{"compound": "orthorhombic Fe₅Ga₃Si₂", "space_group": "No. 63", "method": "r2SCAN", "nearest neighbours (Fe–Si) [Å]": 2.41, "nearest neighbours (Fe–Ga) [Å]": 2.42}
{"compound": "monoclinic Zn(N₃)₂", "space_group": "No. 5", "method": "r2SCAN", "electron mass (along b) [m_e]": 0.86, "electron mass (along c) [m_e]": 1.5, "electron mass (normal to the bc plane) [m_e]": 16}
{"compound": "tetragonal MnCoAl₂", "space_group": "No. 123", "method": "r2SCAN", "reflectance (450 nm) [%]": 47, "reflectance (550 nm) [%]": 51, "reflectance (633 nm) [%]": 48, "reflectance (650 nm) [%]": 48}
{"compound": "Cu2Al2Te2SeS", "space_group": "P1", "method": "PET-MAD-S 1.6 (machine-learned potential)", "shear modulus (Hill average) [GPa]": 27.43, "Young's modulus (Hill average) [GPa]": 71.63, "highest zone-centre vibration of the computed cell [cm⁻¹]": 388.0, "energy of mixing from Cu2Al2SeS3 and Cu2Al2Te3Se in the C2 structure [meV/atom]": 18.64, "Poisson's ratio (Hill average)": 0.306, "longitudinal speed of sound in a polycrystal [km/s]": 4.494}
{"compound": "tetragonal BaSrTi₂Sn₄O₁₂", "space_group": "No. 107", "method": "AM05", "remark": "doubtful: it includes the strain energy of another functional's geometry", "energy of mixing from BaTiSn2O6 and SrTiSn2O6 in the P4mm structure [meV/atom]": 1.753}
{"compound": "FeNi2", "space_group": "P-62m", "system": "(10-10) surface, 5.9 Å film", "method": "EAM (force field)", "surface energy [J/m²]": 1.51}
{"compound": "orthorhombic GdB", "space_group": "No. 63", "method": "r2SCAN+rVV10", "exfoliation energy [meV/Å²]": 114.9, "exfoliation energy without the dispersion term [meV/Å²]": 98.01}
{"compound": "perovskite SrTaO₂N", "space_group": "No. 140", "method": "r2SCAN", "nearest neighbours (Ta–O) [Å]": 2.02, "nearest neighbours (Ta–N) [Å]": 2.05, "nearest neighbours (Sr–O) [Å]": 2.61}